Calculated properties

BaYAuTe2Se in Cmcm, No. 63, hole carriers; r²SCAN + spin-orbit coupling (remark: The undoped crystal's own electrons and holes change the coefficient by 10 μV/K or more up to 10¹⁸ per cm³ at 900 K, and the second set's often at heavier doping and lower temperature too. Those values hang on the gap, and on giving electrons and holes the same relaxation time. r2SCAN usually makes a gap too narrow. HSE06 gives these bands a gap of 1.18 eV); thermoelectric power (TEP) at 600 K with doping of 1e+18 per cubic centimetre 479 μV/K; thermoelectric power (TEP) at 600 K with doping of 1e+19 per cubic centimetre 287 μV/K; thermoelectric power (TEP) at 600 K with doping of 1e+20 per cubic centimetre 132 μV/K; thermoelectric power (TEP) at 600 K with doping of 1e+21 per cubic centimetre 51 μV/K